{"formula": "SrSeO4", "sg": "P2_1/c, no. 14", "case": "N_O defect, Wyck. 4e, frac. coords [0.33, 0.61, 0.02]", "xc": "r2SCAN with HSE06 band edges", "remark": "further charges may be stable", "zero phonon line (hole capture at charge -1) [eV]": 3.33, "relaxation energy (hole capture at charge -1) [eV]": 1.71, "mean phonon energy (hole capture at charge -1) [meV]": 48, "classical barrier to nonradiative capture (hole capture at charge -1) [eV]": 0.39, "emission peak if radiative (hole capture at charge -1) [eV]": 1.63, "emission width at 300 K (hole capture at charge -1) [eV]": 0.79}
{"formula": "karrooite (MgTi2O5)", "sg": "Cmcm, no. 63", "case": "F_O defect, on the 4c site with fractional coordinates (0, 0.78, 0.25)", "xc": "r2SCAN with HSE06 band edges", "remark": "further charges may be stable", "zero phonon line (hole capture at charge 0) [eV]": 4.04, "relaxation energy (hole capture at charge 0) [eV]": 0.48, "mean phonon energy (hole capture at charge 0) [meV]": 80, "lower bound on the Huang Rhys factor (hole capture at charge 0)": 6.0, "classical barrier to nonradiative capture (hole capture at charge 0) [eV]": 6.62, "emission peak if radiative (hole capture at charge 0) [eV]": 3.56}
{"formula": "Rb3Ac2BiS6 (rubidium actinium bismuth sulfide)", "sg": "C2/m, no. 12", "case": "Zr_Ac defect", "xc": "r2SCAN+rVV10 with HSE06 band edges", "remark": "further charges may be stable", "zero phonon line (hole capture at charge 0) [eV]": 2.95, "relaxation energy (hole capture at charge 0) [eV]": 0.52, "mean phonon energy (hole capture at charge 0) [meV]": 29, "lower bound on the Huang Rhys factor (hole capture at charge 0)": 18.1, "classical barrier to nonradiative capture (hole capture at charge 0) [eV]": 2.82, "emission peak if radiative (hole capture at charge 0) [eV]": 2.43}
{"formula": "pyrope garnet Mg3Al2Si3O12", "case": "V_Si defect", "xc": "r2SCAN with HSE06 band edges", "remark": "further charges may be stable", "zero phonon line (electron capture at charge 0) [eV]": 3.76, "relaxation energy (electron capture at charge 0) [eV]": 3.72, "mean phonon energy (electron capture at charge 0) [meV]": 68, "lower bound on the Huang Rhys factor (electron capture at charge 0)": 54.7, "classical barrier to nonradiative capture (electron capture at charge 0) [eV]": 0.00}
{"formula": "DyPS4", "sg": "I41/acd", "case": "Dy vacancy, site 8a at 0 0.25 0.38", "xc": "r2SCAN with HSE06 band edges", "remark": "further charges may be stable", "zero phonon line (electron capture at charge +1) [eV]": 1.64, "relaxation energy (electron capture at charge +1) [eV]": 0.99, "mean phonon energy (electron capture at charge +1) [meV]": 20, "lower bound on the Huang Rhys factor (electron capture at charge +1)": 49.3, "classical barrier to nonradiative capture (electron capture at charge +1) [eV]": 0.11, "emission peak if radiative (electron capture at charge +1) [eV]": 0.66}
{"formula": "ordered Mg0.25Cd0.75Te", "sg": "I-42m, no. 121", "case": "Te_Cd defect, Wyckoff 4d, x = 0, y = 0.5, z = 0.25", "xc": "r2SCAN+rVV10 with HSE06 band edges", "zero phonon line (electron capture at charge +1) [eV]": 1.43, "relaxation energy (electron capture at charge +1) [eV]": 0.48, "mean phonon energy (electron capture at charge +1) [meV]": 15, "lower bound on the Huang Rhys factor (electron capture at charge +1)": 31.0, "classical barrier to nonradiative capture (electron capture at charge +1) [eV]": 0.47, "emission peak if radiative (electron capture at charge +1) [eV]": 0.95}
{"formula": "alpha-KHF2", "sg": "I4/mcm", "case": "Ca on K's site", "xc": "r2SCAN with HSE06 band edges", "remark": "further charges may be stable", "zero phonon line (hole capture at charge 0) [eV]": 8.62, "relaxation energy (hole capture at charge 0) [eV]": 1.93, "mean phonon energy (hole capture at charge 0) [meV]": 96, "lower bound on the Huang Rhys factor (hole capture at charge 0)": 20.1, "classical barrier to nonradiative capture (hole capture at charge 0) [eV]": 5.81, "emission peak if radiative (hole capture at charge 0) [eV]": 6.69}
{"formula": "SrZrF6 (strontium zirconium fluoride)", "sg": "Cmme, no. 67", "case": "Cr_Zr defect", "xc": "r2SCAN with HSE06 band edges", "zero phonon line (electron capture at charge 0) [eV]": 4.92, "relaxation energy (electron capture at charge 0) [eV]": 2.16, "mean phonon energy (electron capture at charge 0) [meV]": 56, "lower bound on the Huang Rhys factor (electron capture at charge 0)": 38.4, "classical barrier to nonradiative capture (electron capture at charge 0) [eV]": 0.88, "emission peak if radiative (electron capture at charge 0) [eV]": 2.76}
{"formula": "BaMgAsF", "sg": "P4/nmm, no. 129", "case": "Cr_Mg defect", "xc": "r2SCAN with HSE06 band edges", "zero phonon line (hole capture at charge -1) [eV]": 1.31, "relaxation energy (hole capture at charge -1) [eV]": 0.50, "mean phonon energy (hole capture at charge -1) [meV]": 22, "emission peak if radiative (hole capture at charge -1) [eV]": 0.81}
{"formula": "Ba2WO3F4", "sg": "Cc", "case": "F on O's site, site 4a at 0.06 0.41 0.18", "xc": "r2SCAN with HSE06 band edges", "zero phonon line (hole capture at charge 0) [eV]": 3.89, "relaxation energy (hole capture at charge 0) [eV]": 1.12, "mean phonon energy (hole capture at charge 0) [meV]": 85, "lower bound on the Huang Rhys factor (hole capture at charge 0)": 13.2, "classical barrier to nonradiative capture (hole capture at charge 0) [eV]": 1.71, "emission peak if radiative (hole capture at charge 0) [eV]": 2.77}
{"formula": "ThNI", "sg": "P4/nmm, no. 129", "case": "N_I defect", "xc": "r2SCAN+rVV10 with HSE06 band edges", "zero phonon line (hole capture at charge -2) [eV]": 1.96, "relaxation energy (hole capture at charge -2) [eV]": 0.76, "mean phonon energy (hole capture at charge -2) [meV]": 45, "lower bound on the Huang Rhys factor (hole capture at charge -2)": 17.1, "classical barrier to nonradiative capture (hole capture at charge -2) [eV]": 0.47, "emission peak if radiative (hole capture at charge -2) [eV]": 1.20}
{"formula": "TmAgSe2", "sg": "P212121", "case": "F on Se's site, site 4a at 0.23 0.58 0.73", "xc": "r2SCAN with HSE06 band edges", "zero phonon line (hole capture at charge -1) [eV]": 1.27, "relaxation energy (hole capture at charge -1) [eV]": 0.58, "mean phonon energy (hole capture at charge -1) [meV]": 16, "lower bound on the Huang Rhys factor (hole capture at charge -1)": 35.8, "classical barrier to nonradiative capture (hole capture at charge -1) [eV]": 0.21, "emission peak if radiative (hole capture at charge -1) [eV]": 0.69}